Computed values

r2SCAN meta-GGA gives NbCo [Cmcm] a DOS(E_F) of 0.41 per eV per atom.